Calculated properties

## monoclinic niobium ditelluride (#12)
r2SCAN+D4 results
exfoliation energy: 23.72 meV/Å²

## BiSn₃Se₆ (#11)
r2SCAN+rVV10 results
exfoliation energy: 21.1 meV/Å²
exfoliation energy: 57 meV/atom
exfoliation energy without relaxing the layer: 25.7 meV/Å²
layer states at Fermi level: 0.13 per eV per atom
layer work function: 4.61 eV

## Zr₂Se₃S₃ (#6)
r2SCAN+rVV10 results
exfoliation energy: 18.8 meV/Å²
exfoliation energy: 47 meV/atom
exfoliation energy from a better stacking: 19.2 meV/Å²
layer step in vacuum level: 0.13 eV
layer thickness between outermost nuclei: 6.24 Å

## Ba₂RuIrGe₂ (#115)
r2SCAN+rVV10 results
exfoliation energy: 32.0 meV/Å²
exfoliation energy: 99 meV/atom
layer states at Fermi level: 0.82 per eV per atom
layer work function: 2.39 eV
layer net moment: 0.48 μB per formula unit